| Compound | Symmetry | System | Theory | Result |
|---|---|---|---|---|
| Ag2MgSn3Se2S6 | R-3m, No. 166 | (0001) surface plane | r²SCAN | specific surface energy 0.4 J/m2 |
| O'3-NaNiO2 | C2/m, No. 12 | - | r²SCANh | elastic modulus C33 226 GPa; elastic modulus C44 74.8 GPa; elastic modulus C66 94.4 GPa |
| CuBO2 | I-42d, No. 122 | temperature: 300 | r²SCAN+U | lattice thermal conductivity along the most conductive direction at 300 K (BTE, r2SCAN+U) 10.31 W/(m K); directionally averaged isotopically pure lattice thermal conductivity κ_lat at 300 K from the Boltzmann transport equation with r²SCAN+U 10.07 W/(m K); 4-phonon to total scattering rate ratio τ_4ph⁻¹/τ_tot⁻¹ for heat-carrying modes (phonon BTE, r2SCAN+U, 300 K) 23.2 %; Λ50 (r2SCAN+U phonon BTE, 300 K) 63.2 nm; r2SCAN+U phonon thermal conductivity in the a direction at 300 K from Boltzmann transport theory 9.79 W/(m K); lattice thermal conductivity along the b axis at 300 K (BTE, r2SCAN+U) 9.79 W/(m K) |
| ordered Mg0.8Zn0.2Se | I-4m2, No. 119 | (100) surface plane, film thickness 8.3 Å | BLYP | surface electron affinity (EA) 3.2 eV |